Computed values

Within AM05, WC-type niobium nitride (P-6m2) (-2% uniaxial strain along [11-20]) is found to have a density of states N(E) averaged over approximately EF ± 0.2 eV of 0.113 states/eV per atom, a strain energy of 7.156 meV per atom and a stress along the uniaxial loading direction (positive for tension) of -11.17 GPa.
Within LDA+SOC, CHfInSc2 (P4/mmm) (+0.5% uniaxial strain along [110]) is found to have a density of states N(E) averaged over approximately EF ± 0.2 eV of 0.427 states/eV per atom.
SnSe (P63/mmc) was studied in HSE12s, where its density of states N(E) averaged over approximately EF ± 0.2 eV equals 0.130 states/eV per atom.
Within PBEsol, Cd2LaNi (Cmcm) is found to have a density of states N(E) averaged over approximately EF ± 0.2 eV of 0.486 states/eV per atom.
strontium mononitride (110) (C2/m) (9.0 Å film) was studied in LDA, where its density of states N(E) averaged over approximately EF ± 0.2 eV equals 0.852 states/eV per atom.
Ge6MoTi2 (C222) (+1% biaxial strain in the (001) plane, other dimensions held) was studied in TASK, where its density of states N(E) averaged over approximately EF ± 0.2 eV equals 0.287 states/eV per atom.
C2LaSbY (I4mm) was studied in LDA (remark: doubtful), where its density of states N(E) averaged over approximately EF ± 0.2 eV equals 0.404 states/eV per atom.
Within LDA, OSeZn2 (P4/nmm) (remark: doubtful: the result may owe much to the strain of another method's geometry) is found to have a density of states N(E) averaged over approximately EF ± 0.2 eV of 0.052 states/eV per atom.
Fe3IrN (Pm-3m) was studied in PBEsol, where its density of states N(E) averaged over approximately EF ± 0.2 eV equals 1.048 states/eV per atom, its spin polarization near EF equals -16.22 % and its largest single-site spin moment (m_max) equals 2.183 μB.
Within rMS-RPBEl, A15 AuNb3 is found to have a density of states N(E) averaged over approximately EF ± 0.2 eV of 1.463 states/eV per atom.
LaNPb (P4/nmm) was studied in vdW-DF3-opt1, where its density of states N(E) averaged over approximately EF ± 0.2 eV equals 0.731 states/eV per atom.
Within r2SCAN+rVV10, Al2Co3Nb (P4/mmm) is found to have a density of states N(E) averaged over approximately EF ± 0.2 eV of 0.452 states/eV per atom.
Within SCAN+rVV10, CuSb2 (Pnnm) is found to have a density of states N(E) averaged over approximately EF ± 0.2 eV of 0.442 states/eV per atom.
A15 PdV3 (Pm-3n) (+1.2% shear strain between [110] and [001]) was studied in r2SCAN, where its density of states N(E) averaged over approximately EF ± 0.2 eV equals 1.501 states/eV per atom, its strain energy equals 0.416 meV per atom and its shear stress component equals 0.835 GPa.
Al5NiPt3 (11-20) (P3m1) (4.1 Å film) was studied in HSE06 (remark: doubtful), where its density of states N(E) averaged over approximately EF ± 0.2 eV equals 0.441 states/eV per atom.
Within r2SCAN+rVV10, Nb2S2Se4W (P3m1) is found to have a density of states N(E) averaged over approximately EF ± 0.2 eV of 0.518 states/eV per atom.
Cu2GePY (I4mm) (on the lattice of YRu2GeP) was studied in HSE06 (remark: doubtful), where its density of states N(E) averaged over approximately EF ± 0.2 eV equals 0.211 states/eV per atom.
Within MS2, AuIn2Ti (P4/mmm) is found to have a density of states N(E) averaged over approximately EF ± 0.2 eV of 0.540 states/eV per atom and an average band velocity magnitude at EF of 4.506 10⁵ m/s.
Within vdW-DF3-opt1, SnGe5 (Imm2) (+3% biaxial strain in the (010) plane) is found to have a density of states N(E) averaged over approximately EF ± 0.2 eV of 0.073 states/eV per atom.
Within PBEsol, Ti2VPt (Ama2) is found to have a density of states N(E) averaged over approximately EF ± 0.2 eV of 0.840 states/eV per atom.
C4Cr2SiTi (P3m1) was studied in AM05 (remark: doubtful: the average over energy may be far from the value at the Fermi level itself, and can even change the other way), where its density of states N(E) averaged over approximately EF ± 0.2 eV equals 0.426 states/eV per atom.
Mo2V5 (I4/mmm) (at 10 GPa) was studied in vdW-DF3-opt1, where its density of states N(E) averaged over approximately EF ± 0.2 eV equals 1.098 states/eV per atom.
Within r2SCAN, Al6CoCu2Ir (P3m1) is found to have a density of states N(E) averaged over approximately EF ± 0.2 eV of 0.227 states/eV per atom.
CaAg2Ge2 (I4/mmm) (+4.5% biaxial strain in the (001) plane) was studied in TM, where its density of states N(E) averaged over approximately EF ± 0.2 eV equals 0.306 states/eV per atom, its strain energy equals 23.83 meV per atom and its half-trace of the in-plane stress tensor (compression negative) equals 3.442 GPa.
Ge2Nb3SiV3 (P-62m) was studied in r2SCAN, where its density of states N(E) averaged over approximately EF ± 0.2 eV equals 0.265 states/eV per atom, its spin polarization near EF equals -14.00 % and its largest single-site spin moment (m_max) equals 1.379 μB.
Ga4Pt2ScSr (Amm2) was studied in PBEsol, where its density of states N(E) averaged over approximately EF ± 0.2 eV equals 0.518 states/eV per atom, its VRH shear modulus G equals 39.58 GPa, its VRH Young's modulus equals 104.1 GPa, its Poisson's ratio νH in the Hill approximation equals 0.316, its longitudinal acoustic velocity (polycrystalline average) equals 4.009 km s⁻¹ and its polycrystalline shear wave velocity equals 2.081 km s⁻¹.
Within MS-B86bl, Ta (Im-3m) (-1% biaxial strain in the (111) plane) is found to have a density of states N(E) averaged over approximately EF ± 0.2 eV of 1.323 states/eV per atom, an average band velocity magnitude at EF of 6.107 10⁵ m/s, a Drude ħω_p (rms average over x, y and z) of 9.213 eV, a ħω_p,ab of 9.215 eV, an intraband plasma frequency ωp (E ∥ c) of 9.209 eV and a ρ0λ averaged over transport directions of 4.099 10⁻¹⁶ Ω m². In the lab, unstrained Ta (Im-3m) shows a plasma energy of 6.2 eV.
Within r2SCAN, C3MoTaW (P-6) is found to have a density of states N(E) averaged over approximately EF ± 0.2 eV of 0.376 states/eV per atom.
Within rVV10, InSe (P63/mmc) (started as wurtzite) is found to have a density of states N(E) averaged over approximately EF ± 0.2 eV of 0.563 states/eV per atom, an average band velocity magnitude at EF of 5.655 10⁵ m/s, an elastic stiffness c11 of 33.14 GPa, an elastic stiffness c12 of 47.33 GPa, an elastic stiffness c13 of 23.61 GPa and an elastic stiffness c33 of 85.65 GPa.
Within optB86b-vdW, SrNiCu2 (R-3m) is found to have a density of states N(E) averaged over approximately EF ± 0.2 eV of 0.500 states/eV per atom and an average band velocity magnitude at EF of 4.846 10⁵ m/s.
The (11-20) surface of Sc2PAs (R-3m) (5.6 Å film) was studied in HISS, where its density of states N(E) averaged over approximately EF ± 0.2 eV equals 0.228 states/eV per atom.
CCrMn2 (110) (Cmcm) (7.6 Å film) was studied in r2SCAN (remark: doubtful), where its density of states N(E) averaged over approximately EF ± 0.2 eV equals 0.559 states/eV per atom, its spin polarization near EF equals 13.16 % and its largest single-site spin moment (m_max) equals 3.872 μB.